DFT results

According to PBEsol, ordered Ta0.5Nb0.5TiC in P3m1, no. 156 has a conventional cell volume (6 atoms) of 79.01 Å³ and a volume per atom of 13.17 Å³. According to optB88-vdW, MoSSe in P-6m2 has a cell volume V (Z = 2) of 118.5 Å³. At the PBEsol level, Ga5Al2As3Sb4 in R3m, no. 160 shows a conventional cell volume (hexagonal axes, 42 atoms) of 1104 Å³ and a volume per atom of 26.28 Å³. According to PBE, Li2ZnMnO4 in P-6m2, no. 187 has a volume of the unit cell (Z = 1) of 83.32 Å³. According to r2SCAN, lithium strontium aluminum fluoride (LiSAF) has a unit cell volume (Z = 2) of 228.2 Å³ and a volume per atom of 12.68 Å³. At the PET-OMat-S (machine-learned potential) level, HfNb2VN4 in P3m1 shows a volume of the conventional unit cell of 84.35 Å³ and a number of atoms in the cell of 8. According to r2SCAN, BaAgInGa2 in Imm2 has a unit cell volume (Z = 2) of 246.3 Å³. At the r2SCAN level, RaZnAsF in P4/nmm, no. 129 shows a unit cell volume (Z = 2) of 182.0 Å³. At the r2SCAN level, Ca2SnS3 in P-3m1 shows a cell volume V (Z = 1) of 143.6 Å³ and a volume per atom of 23.93 Å³. According to HSE06, Ac2ZnO4 in I4/mmm, no. 139 has a cell volume V of 206.9 Å³, a number of formula units Z of 2 and a volume per atom of 14.78 Å³. According to PBEsol, ordered K0.5Li0.5TaO3 in C2, no. 5 has a unit cell volume (20 atoms) of 275.5 Å³ and a volume per atom of 13.77 Å³. At the r2SCAN level, Hf2ZrCrN4 in Pmmm, no. 47 shows a volume of the unit cell of 89.58 Å³ and a number of atoms in the cell of 8.